r2SCAN gives tetragonal Sr₂Au₇Sn intermetallic (P4̄m2) an energy above hull of 40 meV/atom, a cohesive energy of 3.60 eV/atom, a states at Fermi level of 0.28 per eV per atom, an unenhanced Sommerfeld coefficient of 6.6 mJ/(mol K²), a density of 12 g/cm³ and a formation energy with spin-orbit coupling of -0.515 eV/atom.
r2SCAN predicts that monoclinic La₂Sc₃Ga₄ intermetallic (P2₁/c) has an energy above hull of 0.0 meV/atom, a cohesive energy of 4.14 eV/atom, a states at Fermi level of 0.60 per eV per atom, an unenhanced Sommerfeld coefficient of 12.69 mJ/(mol K²) and a density of 5.37 g/cm³.
r2SCAN predicts that tetragonal La₂MgAl intermetallic (P4/mmm) has an energy above hull of 38 meV/atom, a cohesive energy of 3.55 eV/atom, a states at Fermi level of 0.89 per eV per atom, an unenhanced Sommerfeld coefficient of 8.40 mJ/(mol K²) and a density of 4.61 g/cm³.
r2SCAN+rVV10 gives rhombohedral potassium thallium sulfide (KTl₂S₂) (R3̄m) an energy above hull of 27 meV/atom, a cohesive energy of 3.05 eV/atom, a states at Fermi level of 0.26 per eV per atom, an unenhanced Sommerfeld coefficient of 3.10 mJ/(mol K²), a density of 6.28 g/cm³ and a formation energy with spin-orbit coupling of -0.665 eV/atom.
r2SCAN+rVV10 predicts that monoclinic Y₆Bi₃TeSe₂ (C2/m) has an energy above hull of 41 meV/atom, a cohesive energy of 4.96 eV/atom, a states at Fermi level of 0.43 per eV per atom, an unenhanced Sommerfeld coefficient of 12.0 mJ/(mol K²), a density of 7.10 g/cm³ and a formation energy with spin-orbit coupling of -1.477 eV/atom.
r2SCAN gives B11 ZrAg (P4/nmm) an energy above hull of 0.0 meV/atom, a cohesive energy of 4.40 eV/atom, a states at Fermi level of 0.55 per eV per atom, an unenhanced Sommerfeld coefficient of 2.58 mJ/(mol K²) and a density of 8.26 g/cm³.
r2SCAN predicts that YMnSi2 (P21/m) has an energy above hull of 7 meV/atom, a cohesive energy of 4.81 eV/atom, a states at Fermi level of 0.40 per eV per atom, an unenhanced Sommerfeld coefficient of 3.80 mJ/(mol K²) and a density of 4.77 g/cm³.
r2SCAN predicts that tetragonal Y₂Pt₄Zn₃Ga intermetallic (P4̄m2) has an energy above hull of 62 meV/atom, a cohesive energy of 4.71 eV/atom, a states at Fermi level of 0.46 per eV per atom, an unenhanced Sommerfeld coefficient of 10.9 mJ/(mol K²), a density of 11.24 g/cm³ and a formation energy with spin-orbit coupling of -0.868 eV/atom.
r2SCAN gives cubic potassium sodium mercury fluoride (K₄NaHg₃F₁₂) (Im3̄m) an energy above hull of 36 meV/atom, a cohesive energy of 3.05 eV/atom, a states at Fermi level of 0.26 per eV per atom, an unenhanced Sommerfeld coefficient of 12.2 mJ/(mol K²), a density of 4.78 g/cm³ and a formation energy with spin-orbit coupling of -2.226 eV/atom.
r2SCAN predicts that TiAuZn4 (P6/mmm) has an energy above hull of 30 meV/atom, a cohesive energy of 2.55 eV/atom, a states at Fermi level of 0.42 per eV per atom, an unenhanced Sommerfeld coefficient of 6.00 mJ/(mol K²), a density of 9.36 g/cm³ and a formation energy with spin-orbit coupling of -0.227 eV/atom.
r2SCAN gives LiY5S6 (C2/m) an energy above hull of 3 meV/atom, a cohesive energy of 5.56 eV/atom, a states at Fermi level of 0.35 per eV per atom, an unenhanced Sommerfeld coefficient of 10.0 mJ/(mol K²) and a density of 4.29 g/cm³.
r2SCAN predicts that rhombohedral Y₃Rh₂Ir₇ intermetallic (R3̄m) has an energy above hull of 0.0 meV/atom, a cohesive energy of 6.76 eV/atom, a states at Fermi level of 0.89 per eV per atom, an unenhanced Sommerfeld coefficient of 25.2 mJ/(mol K²), a density of 14.45 g/cm³ and a formation energy with spin-orbit coupling of -0.679 eV/atom.
r2SCAN gives trigonal Ti₃Ni₄Al₂ intermetallic (P3̄m1) an energy above hull of 26 meV/atom, a cohesive energy of 4.98 eV/atom, a states at Fermi level of 0.80 per eV per atom, an unenhanced Sommerfeld coefficient of 17.01 mJ/(mol K²) and a density of 6.16 g/cm³.
r2SCAN+rVV10 predicts that Sr2CuSbP (Cmc21) has an energy above hull of 93 meV/atom, a cohesive energy of 3.82 eV/atom, a states at Fermi level of 0.36 per eV per atom, an unenhanced Sommerfeld coefficient of 4.25 mJ/(mol K²), a density of 4.77 g/cm³ and a formation energy with spin-orbit coupling of -0.952 eV/atom.
r2SCAN predicts that PtCu2Zn (Pmmn) has an energy above hull of 54 meV/atom, a cohesive energy of 4.01 eV/atom, a states at Fermi level of 0.30 per eV per atom, an unenhanced Sommerfeld coefficient of 2.88 mJ/(mol K²), a density of 12.44 g/cm³ and a formation energy with spin-orbit coupling of -0.265 eV/atom.
r2SCAN gives hexagonal Sc₅Mg₄ intermetallic (P6₃/mcm) an energy above hull of 73 meV/atom, a cohesive energy of 2.96 eV/atom, a states at Fermi level of 1.00 per eV per atom, an unenhanced Sommerfeld coefficient of 21.24 mJ/(mol K²) and a density of 2.49 g/cm³.